First-principles data

According to r2SCAN, Ca3Pt2P4 in C2/m has a bulk elastic modulus of 93 GPa.
According to r2SCAN+rVV10, tetragonal AgAlSiTe4 in I-4, No. 82 has a bulk elastic modulus of 35 GPa.
At the r2SCAN+rVV10 level, orthorhombic indium(I) tetraiodoindate(III) in Pnna, No. 52 shows a bulk elastic modulus of 14 GPa.
According to PET-MAD-S 1.6 (machine-learned potential), monoclinic Y3ScAl4Ge4 in Cm, No. 8 has a bulk elastic modulus of 84 GPa.
According to r2SCAN, ZrTiSn in P-62m has a bulk elastic modulus of 118 GPa.
At the r2SCAN level, tetragonal CaLa12In3 in P4/mmm, No. 123 shows a bulk elastic modulus of 30 GPa.
At the r2SCAN+rVV10 level, monoclinic Na3Ti2Si2O8(PO4) in Cc, No. 9 shows a bulk elastic modulus of 112 GPa.
According to r2SCAN, monoclinic La2PdGa in P21/m, No. 11 (spin-unpolarized) has a bulk elastic modulus of 61 GPa.
At the r2SCAN level, Ba2MgC6O6N6 in R-3 shows a bulk elastic modulus of 72 GPa.
At the r2SCAN level, cubic dinickel phosphide in Fm-3m, No. 225 shows a bulk elastic modulus of 200 GPa.
At the r2SCAN level, K4Bi2O5 in P-1 shows a bulk elastic modulus of 31 GPa.
According to r2SCAN, tetragonal Hf2Pd9Te in P4/mmm, No. 123 has a bulk elastic modulus of 160 GPa.
At the r2SCAN+rVV10 level, triclinic C7H5N3O2 in P-1, No. 2 shows a bulk elastic modulus of 15 GPa.
According to r2SCAN, orthorhombic Ba2Sb2O7 in Imma, No. 74 has a bulk elastic modulus of 139 GPa.
According to r2SCAN, orthorhombic Y2ZrO5 in Pnma, No. 62 has a bulk elastic modulus of 187 GPa.
At the r2SCAN+rVV10 level, orthorhombic La4ZnTe3 in Cmmm, No. 65 shows a bulk elastic modulus of 56 GPa.
At the r2SCAN level, tetragonal La2Rh3PtSi4 in P-4m2, No. 115 shows a bulk elastic modulus of 153 GPa.
At the r2SCAN level, rhombohedral Mn6WO12 in R-3, No. 148 shows a bulk elastic modulus of 176 GPa.
At the r2SCAN+rVV10 level, Sn3IrS8 in C2/m shows a bulk elastic modulus of 49 GPa.
At the r2SCAN level, tetragonal CaCoN in P4/mmm, No. 123 shows a bulk elastic modulus of 104 GPa.
At the r2SCAN level, ilmenite-type cobalt titanium trioxide shows a bulk elastic modulus of 197 GPa.
At the r2SCAN level, orthorhombic La2AgAl5 in Cmcm, No. 63 shows a bulk elastic modulus of 70 GPa.
At the MACE-MPA-0 (machine-learned potential) level, ZnIn2SnN4 in I-4 shows a bulk elastic modulus of 131 GPa.
At the MACE-MPA-0 (machine-learned potential) level, monoclinic Nb3SnGe5 in C2, No. 5 shows a bulk elastic modulus of 179 GPa.